First-principles data

According to r2SCAN+SOC, tetragonal BaGa<sub>4</sub>Zn<sub>3</sub> in P4/mmm has a formation energy of -0.25 eV/atom.
According to DFT (PBEsol), tetragonal Mn<sub>3</sub>Co<sub>3</sub>Pt<sub>2</sub>Ni<sub>2</sub> in P4mm has a density of states within about 0.2 eV of the Fermi level of 1.217 states/eV per atom, a spin polarisation near the Fermi level of 12.95 % and a largest spin moment on one atom of 2.839 μB.
According to DFT (r2SCAN), Ba2Zn6Ge3 in P-62m has a magnetic moment of 0.00 μB/atom.
At the r2SCAN with the coupling to phonons level, SnPt2Tb in P6_3/mmc, #194 shows a Sommerfeld coefficient γ in r2SCAN of 5.44 mJ/(mol K²).
According to r2SCAN+SOC, monoclinic AlTaS<sub>4</sub> in P2/m (remark: The undoped crystal's own electrons and holes change the coefficient by 10 μV/K or more up to 10¹⁸ per cm³ at 300 K, up to 10²⁰ at 600 K and up to 10²⁰ at 900 K, and the second set's often at heavier doping and lower temperature too. Those values, of which some even have their sign reversed, hang on the gap, and on giving electrons and holes the same relaxation time. r2SCAN usually makes a gap too narrow. HSE06 gives these bands a gap of 0.55 eV) has a undoped Seebeck coefficient (300 K) of -170 μV/K, a undoped Seebeck coefficient (600 K) of -120 μV/K and a undoped Seebeck coefficient (900 K) of -87 μV/K.
According to DFT (r2SCAN), orthorhombic CaB<sub>5</sub>O<sub>7</sub>F<sub>3</sub> in Cmc2<sub>1</sub> has a bulk over shear modulus of 1.20, a longitudinal sound speed of 6.24 km/s, a transverse sound speed of 3.92 km/s, a mean sound speed of 4.32 km/s, a Debye temperature of 591 K and a minimum lattice thermal conductivity of 1.7 W/(m K).
According to DFT (r2SCAN), orthorhombic Pd<sub>3</sub>Pt<sub>2</sub>Zn<sub>3</sub> in Immm has a wavelength (dip in reflectance) of 700 nm and a reflectance (dip in reflectance) of 60 %.
Experimentally, Ga2.25As0.75Se2.25 (alloy, sphalerite, F-43m) has a band gap of 1.7 eV (conductivity and Hall vs temperature). According to hybrid DFT (HSE06), monoclinic Ga<sub>3</sub>AsSe<sub>3</sub> in Cm has a theoretical band gap of 1.31 eV.
At the DFT (r2SCAN) level, monoclinic Sr<sub>3</sub>NpZr<sub>2</sub>N<sub>6</sub> in C2/m shows a nearest neighbours (Zr–N) of 2.30 Å, a nearest neighbours (Np–N) of 2.36 Å and a nearest neighbours (Sr–N) of 2.62 Å.
At the DFT (PBEsol) level, the (100) face of tetragonal TaVMo in P4/nmm (7.8 Å thick) shows a work function of 4.01 eV.
At the DFT (r2SCAN) level, Ho3Cu4Ge4 in Immm shows a formation energy of -0.70 eV/atom.
According to DFT (r2SCAN), trigonal Sn<sub>2</sub>Ge<sub>4</sub>SeTe<sub>5</sub> in P3m1 has an elastic Debye temperature of 201.0 K.
According to DFT (r2SCAN), rhombohedral CaSbO<sub>3</sub> in R3 has a formation energy of -2.21 eV/atom.
At the DFT (r2SCAN) level, tetragonal Ca<sub>2</sub>IrPd<sub>3</sub>Si<sub>4</sub> in P-4m2 shows a bulk modulus of 124 GPa.
At the hybrid DFT (HSE06) level, trigonal In<sub>3</sub>As<sub>2</sub>S in P-3m1 shows a density of states within about 0.2 eV of the Fermi level of 0.154 states/eV per atom, a shear modulus (Hill average) of 38.82 GPa, a Young's modulus (Hill average) of 98.80 GPa, an elastic constant C11 of 125.2 GPa, an elastic constant C12 of 47.44 GPa and an elastic constant C13 of 45.32 GPa.
At the DFT (r2SCAN) level, orthorhombic Ti<sub>2</sub>NbCoIr<sub>2</sub>Al<sub>6</sub> in Amm2 shows a mean distance from Nb to its 12 nearest neighbours of 2.865 Å.
At the r2SCAN+rVV10 level, the (10-1) surface of CdZr(AsO4)2 in C2/m (against: Si) (remark: about 1.4 eV less on a face of like energy) shows a surface semilocal ionisation energy of 7.66 eV and a surface semilocal electron affinity of 4.14 eV.
At the r2SCAN+rVV10 level, a cubic HfN(100)/tetragonal Rb<sub>2</sub>HgO<sub>2</sub>(001) stack, fit 2 (remark: this method failed a lab check: work of separation) shows a work of separation of 1.86 J/m².
At the DFT (r2SCAN) level, Nb3MoRu2 in Cmmm shows an interband ε2 (3 eV) of 27 and an interband ε2 (5 eV) of 20.
According to r2SCAN+rVV10, trigonal Cs<sub>3</sub>Ag<sub>2</sub>ScCl<sub>8</sub> in P-3m1 has an electron density of states mass of 24 m_e, an effective density of conduction states at 300 K of 3e+21 per cm³, a distance to the next conduction band of 0.00 eV, a hole mass of 9.6 m_e, a hole density of states mass of 16 m_e and an effective density of valence states at 300 K of 1.5e+21 per cm³.
At the DFT (r2SCAN) level, cubic Mn<sub>5</sub>Al<sub>8</sub> in I-43m (remark: metallic, and in good metals electrons carry most of the heat) shows a bulk over shear modulus of 1.46, a longitudinal sound speed of 6.74 km/s, a transverse sound speed of 4.03 km/s, a mean sound speed of 4.46 km/s, a Debye temperature of 549 K and a minimum lattice thermal conductivity of 1.4 W/(m K).
According to DFT (r2SCAN), the (0001) face of hexagonal LaPd<sub>5</sub> in P6/mmm (3 Pd termination above LaPd<sub>2</sub>) has a work function of 5.02 eV.
At the r2SCAN+rVV10 level, ZnInGaTe3S in P1 shows a formation energy of -0.53 eV/atom.
According to vdW-DF2, Bi<sub>Te</sub> (site 2 of 4) in trigonal ordered Hf<sub>0.5</sub>Ti<sub>0.5</sub>SeTe in P3m1 (1/12 substitution) has a density of states within about 0.4 eV of the Fermi level of 0.403 states/eV per atom.